Computed values

## B2 YAg
PET-MAD (a learned potential that was trained on r2SCAN), at its own relaxed structure and not DFT's results
unit cell volume (Z = 1): 47.94 Å³
volume per atom: 23.97 Å³

## TaNb (space group No. 166)
HISS results
unit cell volume (hexagonal axes): 330.2 Å³
number of atoms in the cell: 18

## HfVSiGe (space group No. 8)
TPSS results
remark: doubtful
unit cell volume: 124.8 Å³
number of formula units Z: 2

## V$_3$Mo$_2$Rh (space group No. 123)
r2SCAN results
unit cell volume (Z = 1): 84.48 Å³

## Y$_3$Co$_2$Ga (space group No. 123)
SevenNet-l3i5 (machine-learned potential) results
unit cell volume: 121.2 Å³
number of formula units Z: 1

## Mg$_2$Fe$_2$Tc$_2$O$_9$ (space group No. 165)
r2SCAN results
unit cell volume (30 atoms): 311.1 Å³
volume per atom: 10.37 Å³

## SrTiF$_6$ (space group No. 166)
r2SCAN results
unit cell volume (hexagonal axes, 24 atoms): 309.8 Å³

## AlLuO3 (space group P3m1)
PBE results
unit cell volume (5 atoms): 62.30 Å³
volume per atom: 12.46 Å³

## Zr$_6$VNiO$_2$ (space group No. 38)
r2SCAN results
unit cell volume: 332.3 Å³
number of atoms in the cell: 20

## Pb$_4$F$_4$I$_3$Br (space group No. 107)
r2SCAN+rVV10 results
unit cell volume: 609.1 Å³
number of atoms in the cell: 24

## MgMn$_2$Hg$_2$Te$_5$ (space group No. 44)
PBEsol results
unit cell volume: 649.2 Å³
number of formula units Z: 2

## BaSrTi$_2$O$_6$ (space group No. 44)
MACE-MPA-0 (machine-learned potential) results
unit cell volume (20 atoms): 258.3 Å³

## Rb$_3$Ca$_2$H$_7$ (space group No. 139)
PBE results
unit cell volume (Z = 2): 489.4 Å³

## Na$_2$BeCoO$_4$ (space group No. 7)
r2SCAN results
unit cell volume (16 atoms): 185.1 Å³
volume per atom: 11.57 Å³

## B20 PtAl (space group No. 198)
LDA results
unit cell volume: 113.0 Å³
number of atoms in the cell: 8
volume per atom: 14.12 Å³

## Cs$_4$Ge(P$_2$Se$_6$)$_2$ (space group No. 29)
LAK results
unit cell volume (Z = 4): 2864 Å³
volume per atom: 34.10 Å³

## Ru$_2$Ni$_3$Al$_5$ (space group No. 65)
MACE-MPA-0 (machine-learned potential) results
unit cell volume: 253.7 Å³
number of formula units Z: 2

## Zn2N (space group P42/mnm)
SCAN results
unit cell volume (6 atoms): 74.67 Å³
volume per atom: 12.44 Å³

## MoP$_2$ (space group No. 12)
r2SCAN results
unit cell volume: 175.7 Å³
number of formula units Z: 4

## CdHgZn$_6$Te$_8$ (space group No. 8)
r2SCAN results
unit cell volume (32 atoms): 966.3 Å³
volume per atom: 30.20 Å³

## MnCoNi$_2$ (space group No. 47)
SevenNet-0 (machine-learned potential) results
remark: not the ground state
unit cell volume: 44.47 Å³
number of formula units Z: 1
volume per atom: 11.12 Å³

## CaIn$_2$ (space group No. 194)
MACE-MPA-0 (machine-learned potential) results
unit cell volume (6 atoms): 163.2 Å³

## Ti6O2N (space group Pnnm)
r2SCAN results
unit cell volume (18 atoms): 218.2 Å³
volume per atom: 12.12 Å³

## NpPuO6 (space group P-1)
r2SCAN+rVV10 results
unit cell volume: 103.3 Å³
number of formula units Z: 1
volume per atom: 12.91 Å³